At the r2SCAN+rVV10 level, tetragonal LiCuAl2Se4 (lithium copper aluminum selenide) [I-4] shows a shear modulus of 25 GPa and a Young's modulus of 66 GPa.
At the r2SCAN+rVV10 level, P63/mmc AgCoO2(10-10) on F-43m AlAs(110) shows a work of separation of 1.22 J/m², a shortest distance across of 1.80 Å and an interface dipole of -0.08 eV.
At the GGA-PBEsol level, the (010) face of orthorhombic CaSn intermetallic [Cmcm] shows a work function of 2.59 eV.
At the r2SCAN+U+rVV10 level, trigonal (NH4)2CrF6 [P-3m1] shows a volume of 7.9 Å³/atom.
According to r²SCAN, Pr3WO6(BO3) [P63] (at 600 K) has a lattice thermal conductivity of 1.5 W/(m K), an isotopically pure lattice thermal conductivity of 1.6 W/(m K), a lattice thermal conductivity in 100 nm grains of 1.3 W/(m K), a lattice thermal diffusivity of 0.53 mm²/s, an isochoric heat capacity of 2.82 MJ/(m³ K) and a heat capacity weighted anharmonic linewidth percent of frequency of 5.5.
According to GGA-PBEsol, tetragonal NbMo2 intermetallic [P4/nmm] has a resistivity at 300 K of 6.1 μΩ cm.
According to r²SCAN, orthorhombic Ti2NbAl3 intermetallic [Cmmm] has a lattice constant a of 3.984 Å, a lattice constant b of 11.96 Å, a lattice constant c of 4.081 Å, a density of 4.604 g/cm³ and a mean distance to the nearest neighbour of 2.811 Å.
At the r2SCAN+rVV10 level, the (1-11) face of triclinic Au2SnF8 (gold tin fluoride) [P-1] (terminated by F over F and AuF) shows a surface energy of 0.56 J/m2.
According to r²SCAN, La8MgZn2 [C2/m] has a resistivity times mean free path along worst axis of 32.9 ×10⁻¹⁶ Ω m².
At the r2SCAN+rVV10 level, Cs2GaAcI6 [C2/m] shows an electrons per atom (filled shells, Ac 5f) of 0.5, a band centre from the valence band top (filled shells, Ac 5f) of -2.23 eV, an electrons per atom (filled shells, I 5p) of 5.4 and a band centre from the valence band top (filled shells, I 5p) of -1.80 eV.
At the HSE06+SOC level, electrons in Ba2Ta2O7 [C2/m] shows a Seebeck coefficient at 600 K (doping 1e+18 per cm³) of -504 μV/K, a Seebeck coefficient at 600 K (doping 1e+19 per cm³) of -308 μV/K and a Seebeck coefficient at 600 K (doping 1e+20 per cm³) of -131 μV/K.
At the r²SCAN level, tetragonal SrMg2Ir4Si4 (strontium magnesium iridium silicide) [I-42m] (under an applied pressure of 5 GPa) shows a density of states within about 0.4 eV of the Fermi level of 0.357 states/eV per atom.